DFT (r2SCAN) gives intermetallic Cu₂Au₈Sn (space group Cmmm) a density of states at the Fermi level of 0.29 per eV per atom.
r2SCAN+U predicts that MnWO4 (space group I-4m2) has a density of states at the Fermi level of 0.039 per eV per atom.
DFT (r2SCAN) gives intermetallic Ba₂AgAu (space group Amm2) a density of states at the Fermi level of 0.73 per eV per atom.
DFT (r2SCAN) gives D022 Ni₃V a density of states at the Fermi level of 0.55 per eV per atom.
DFT (r2SCAN) gives the calcium platinum zinc silicide Ca₂Pt₃ZnSi₄ (space group P4̄m2) a density of states at the Fermi level of 0.35 per eV per atom.
DFT (r2SCAN) predicts that Pd₆Ge₂Si (space group P6̄2m) has a density of states at the Fermi level of 0.21 per eV per atom.
DFT (r2SCAN) predicts that the yttrium iron germanide Y₃Fe₂Ge₄ (space group C2/m) has a density of states at the Fermi level of 0.45 per eV per atom.
r2SCAN+rVV10 predicts that the strontium silver bismuth arsenide Sr₂Ag₂BiAs (space group P6̄m2) has a density of states at the Fermi level of 0.017 per eV per atom.
DFT (r2SCAN) gives intermetallic Ba₂MgAu₂ (space group Ibam) a density of states at the Fermi level of 0.51 per eV per atom.
DFT (r2SCAN) gives intermetallic MnAgZn₄ (space group P4/mmm) a density of states at the Fermi level of 0.33 per eV per atom.
r2SCAN+rVV10 predicts that La3SbTe2 (space group Immm) has a density of states at the Fermi level of 0.52 per eV per atom.
DFT (r2SCAN) gives intermetallic Sc₆Ir₅Zn (space group Immm) a density of states at the Fermi level of 0.37 per eV per atom.
DFT (r2SCAN) gives intermetallic Ba₂Ag₄Zn₃Al (space group P4̄m2) a density of states at the Fermi level of 0.46 per eV per atom.
r2SCAN+rVV10 predicts that the silver gallium tin telluride Ag₂GaSnTe₄ (space group Fmm2) has a density of states at the Fermi level of 0.24 per eV per atom.
DFT (r2SCAN) gives intermetallic MoRhPd (space group I4mm) a density of states at the Fermi level of 0.90 per eV per atom.
r2SCAN+rVV10 predicts that VS₄At (space group P1̄) has a density of states at the Fermi level of 0.23 per eV per atom.
DFT (r2SCAN) gives Y2CuAg3 (space group P4mm) a density of states at the Fermi level of 0.38 per eV per atom.
DFT (r2SCAN) predicts that intermetallic Ti₆SnBi₂ (space group P6̄2m) has a density of states at the Fermi level of 0.38 per eV per atom.
DFT (r2SCAN) predicts that V2WMo (space group Fm-3m) has a density of states at the Fermi level of 0.72 per eV per atom.
r2SCAN+rVV10 predicts that Au₂SiTe₄ (space group I4̄2m) has a density of states at the Fermi level of 0.54 per eV per atom.
DFT (r2SCAN) gives ordered Mg₀.₅Zn₀.₅PdAl (space group P3̄m1) a density of states at the Fermi level of 0.21 per eV per atom.
DFT (r2SCAN) predicts that intermetallic BaRh₂Ga₂ (space group Fddd) has a density of states at the Fermi level of 0.061 per eV per atom.
DFT (r2SCAN) predicts that the palladium boride Pd₇B₃ (space group P6₃mc) has a density of states at the Fermi level of 0.35 per eV per atom.
DFT (r2SCAN) predicts that intermetallic Fe₃NiRh₆ (space group P2₁/m) has a density of states at the Fermi level of 0.80 per eV per atom.